BaSnHgO2Cl2 (Cm, No. 8) by DFT-PBEsol => modulus of rigidity (Hill average) 14.81 GPa, Hill Young's modulus EH 38.65 GPa, Poisson's ratio νH in the Hill approximation 0.304, longitudinal wave velocity of the polycrystalline aggregate 2.977 km/s, transverse elastic wave velocity in the polycrystal 1.578 km/s